- HfFeGaH (space group #129), (101) surface: PBEsol work function 4.29 eV